First-principles data

Task: estimate the SCAN+rVV10 result for orthorhombic Al2AuCo2IrMn2 (space group Imma).
Answer: net moment 1.3 μB per atom